First-principles data

According to PBEsol, rocksalt RbI in Fm-3m has a unit cell volume of 389.1 Å³ and a number of formula units Z of 4. At the PBE level, Bi2Mg2Sr in P-3m1 shows a unit cell volume of 163.5 Å³, a number of atoms in the cell of 5 and a volume per atom of 32.69 Å³. According to r²SCAN, SnCdAg2Se2Te2 in C2 has a unit cell volume (Z = 2) of 493.3 Å³. At the MACE-MPA-0 (machine-learned potential) level, PbSiO3 in Pm-3m shows a unit cell volume of 53.62 Å³, a number of formula units Z of 1 and a volume per atom of 10.72 Å³. At the r²SCAN level, alpha-TeO2 in P41212 shows a unit cell volume (12 atoms) of 180.8 Å³. According to r²SCAN, Au3Ti2C in P-3m1 has a unit cell volume (Z = 1) of 91.50 Å³. At the MACE-MPA-0 (machine-learned potential) level, In2GaP2As in Cm shows a unit cell volume (24 atoms) of 614.5 Å³. At the MACE-MPA-0 (machine-learned potential) level, IrRuO3 in Pm-3m shows a unit cell volume (5 atoms) of 57.61 Å³ and a volume per atom of 11.52 Å³.